crystal, space group, method, result
Rb3Y(AsO4)2, "P-3m1, no. 164", r2SCAN, effective mass of holes in the a–b plane 10 m₀; hole effective mass along the c axis 5.2 m₀
Gd6RhCl10, P-1, r2SCAN+rVV10, effective mass of holes at 3° to the b-axis 1.4 m₀; m_h at 7° to [100] 2.8 m₀; hole eff. mass (5° from ab-plane normal) 19 m₀
CuCd2NpO6, C2/m, r2SCAN, m* of holes at 4° from the c-axis 2.7 m₀; effective mass of holes in the b direction 3.2 m₀; m_h* (4° from a*) 13 m₀
C5H4O3, "P21/c, no. 14", r2SCAN+rVV10, m_h* (⊥ bc plane) 5.7 m₀; effective mass of holes in the b direction 7.3 m₀
In2CrTiF8, "P-1, no. 2", r2SCAN+U+rVV10, hole effective mass along the c axis 0.85 m₀; m_h at 2° to [100] 2.8 m₀
C24H18Cl4N2O8, "P-1, no. 2", r2SCAN+rVV10, hole eff. mass (a direction) 9.5 m₀
InCrAsO6, "P42nm, no. 102", r2SCAN+U, effective mass of holes in the a–b plane 2.4 m₀; hole effective mass along the c axis 3.8 m₀
Rb2BeBr4, P21/m, r2SCAN+rVV10, effective mass of holes in the b direction 0.49 m₀
RbYbCl3, "P63/mmc, no. 194", r2SCAN+rVV10, hole effective mass along the c axis 16 m₀
Ba4BiPBr2, P2/m, r2SCAN+rVV10, effective mass of holes in the b direction 0.37 m₀; hole effective mass along [101] 2.3 m₀
Pb2FeO2BrCl, "Cm, no. 8", r2SCAN+U+rVV10, effective mass of holes in the b direction 6.7 m₀
Na2ZnPt2O6, "C2/m, no. 12", r2SCAN, effective mass of holes in the b direction 2.7 m₀; m_h* (⊥ bc plane) 5.1 m₀; hole effective mass along the c axis 14 m₀